DFT results

| Compound | Space group | Method | Average Au 4f7/2 binding energy (core-hole method) [eV] | Site-to-site spread in Au 4f7/2 binding energy (max − min) [eV] |
|---|---|---|---|---|
| SmAuBi2 | P4/nmm | r²SCAN, with a core hole | 84.52 | 0.00 |